Calculated properties

## Ca2OS (R-3m)
PBEsol results
lowest zone-centre optic mode frequency (negative when imaginary): 163.8 1/cm
direction-averaged optical dielectric constant: 4.831
direction-averaged lattice contribution to the thermal conductivity at 300 K: 5.163 W/m·K
lattice thermal conductivity κ⊥ (normal to c) at 300 K: 4.419 W/m·K
lattice thermal conductivity in the c direction at 300 K: 6.652 W/m·K
mean phonon thermal conductivity κph at 300 K, excluding phonon-isotope scattering: 5.234 W/m·K

## Fr2NpCl6 (Fm-3m)
r2SCAN+rVV10 results
size of the spin moment per neptunium atom with spin-orbit interaction included: 2.72 Bohr magnetons
net μ_spin (SOC): 2.87 μB per formula unit

## alpha-NbO2, +2.4% shear, axes [001] and [110]
HSE06 results
calculated Eg: 1.5 eV
expt.: unstrained NbO2 (I41/a): band gap 0.88 eV

## TiTaMn (Imma)
r²SCAN results
magnetization: 0.12 T
spin polarization at the Fermi level: 34 %

## SrLaPd4In2 (P-6m2), (10-10) surface, ending in half a plane of In over SrPd2
r²SCAN results
WF: 3.5 eV

## NiAu (P4/nmm)
r²SCAN results
average Ni Bader charge: 0.19 e
average Au Bader charge: -0.19 e

## MnFe8 (I4/mmm), (100) surface
r²SCAN results
surface energy per unit area: 2.3 J/m^2

## LaCuOTe (P4/nmm)
r²SCAN results
ρ_calc: 7.02 g cm⁻³